Computed values

Task: estimate the DFT (r2SCAN) result for Tl2YPuO6 [Fm-3m].
Answer: energy separation to the next valence band of the same spin 0.57 eV

Q: What does DFT (r2SCAN) give for K1 O8 Pd1 S2 [C2/m, #12]?
A: The energy separation to the next valence band of the same spin is 0.27 eV.

Q: What does r2SCAN+rVV10 give for Ag1 Au1 Cl6 Rb1 [P1, #1]?
A: The energy separation to the next valence band of the same spin is 0.42 eV.

Q: What does DFT (r2SCAN) give for PbRu(PO4)2 [C2/m]?
A: The energy separation to the next valence band of the same spin is 0.53 eV.

Task: estimate the DFT (r2SCAN) result for Co4 Cu1 Fe1 Se8 [F-43m, #216].
Answer: energy separation to the next valence band of the same spin 0.00 eV

Task: estimate the r2SCAN+rVV10 result for C12H10N2NiO4 [C2/c, #15].
Answer: energy separation to the next valence band of the same spin 0.17 eV

Task: estimate the DFT (r2SCAN) result for Cs1 Eu1 F6 Rb2 [C2/m, #12].
Answer: energy separation to the next valence band of the same spin 0.00 eV and ΔE to VB top of opposite spin 1.87 eV

Q: What does DFT (r2SCAN) give for spinel Co2FeS4?
A: The energy separation to the next valence band of the same spin is 0.58 eV.

Task: estimate the r2SCAN+rVV10 result for C4H8CuF2N2O2 [P21/c, #14].
Answer: energy separation to the next valence band of the same spin 0.51 eV

Q: What does r2SCAN+U give for Co1 F6 Y1 [C2, #5]?
A: The energy separation to the next valence band of the same spin is 0.19 eV.

Q: What does DFT (r2SCAN) give for As1 Gd2 Li1 S2 [Immm, #71]?
A: The energy separation to the next valence band of the same spin is 0.16 eV.

Q: What does r2SCAN+U+rVV10 give for Cl8 Cs1 Hg2 Mn1 [P-1, #2]?
A: The energy separation to the next valence band of the same spin is 0.00 eV.

Task: estimate the r2SCAN+U result for B1 Mg2 O5 Ti1 [Pbam, #55].
Answer: energy separation to the next valence band of the same spin 0.00 eV

Task: estimate the r2SCAN+U result for Ca2MnSbO6 [P-1].
Answer: energy separation to the next valence band of the same spin 0.02 eV

Task: estimate the r2SCAN+U result for Li6NiF8 [Fm-3m].
Answer: energy separation to the next valence band of the same spin 0.09 eV

Q: What does r2SCAN+U give for K2Mo(BO3)2 [P-1]?
A: The energy separation to the next valence band of the same spin is 0.52 eV.

Q: What does DFT (r2SCAN) give for BaCu2(PO4)2 [P-1]?
A: The energy separation to the next valence band of the same spin is 0.21 eV.

Task: estimate the DFT (r2SCAN) result for Ag2 Gd2 S3 Se1 [Cm, #8].
Answer: energy separation to the next valence band of the same spin 0.44 eV

Q: What does r2SCAN+rVV10 give for C7H19Cl2CuN3 [P-1, #2]?
A: The energy separation to the next valence band of the same spin is 0.00 eV.

Task: estimate the r2SCAN+U result for Fe1 O6 Sb1 Ti1 [P-31c, #163].
Answer: energy separation to the next valence band of the same spin 0.03 eV

Task: estimate the r2SCAN+U result for Ba2FeMoO6 [Immm].
Answer: energy separation to the next valence band of the same spin 1.41 eV

Q: What does DFT (r2SCAN) give for La2 Mn1 S6 Sc1 [P21/c, #14]?
A: The energy separation to the next valence band of the same spin is 0.03 eV.

Task: estimate the r2SCAN+U result for F1 Li1 Ni1 O4 S1 [P-1, #2].
Answer: energy separation to the next valence band of the same spin 0.01 eV

Q: What does r2SCAN+U+rVV10 give for Cl4 Li1 Mn1 Rb1 [P21/m, #11]?
A: The energy separation to the next valence band of the same spin is 0.11 eV.

Q: What does r2SCAN+U give for Co1 Mo1 O6 Sr2 [Fm-3m, #225]?
A: The energy separation to the next valence band of the same spin is 0.00 eV.

Task: estimate the r2SCAN+rVV10 result for Ba2N2Te [C2/c].
Answer: energy separation to the next valence band of the same spin 0.06 eV

Q: What does r2SCAN+U give for C1 Cr1 Li1 O7 S1 [P21, #4]?
A: The energy separation to the next valence band of the same spin is 0.09 eV.

Task: estimate the r2SCAN+U+rVV10 result for Cl8 Fe2 Rh1 [Cm, #8].
Answer: energy separation to the next valence band of the same spin 0.44 eV

Q: What does r2SCAN+U+rVV10 give for Ag1 Cl8 Co2 Rb3 [P-3m1, #164]?
A: The energy separation to the next valence band of the same spin is 0.15 eV.

Task: estimate the r2SCAN+U+rVV10 result for CdI2-type MnI2.
Answer: energy separation to the next valence band of the same spin 0.00 eV

Task: estimate the r2SCAN+rVV10 result for C6H14CuN2O5 [C2/c].
Answer: energy separation to the next valence band of the same spin 0.19 eV

Q: What does r2SCAN+U give for Co1 Ga1 O4 Rh1 [P4122, #91]?
A: The energy separation to the next valence band of the same spin is 0.08 eV.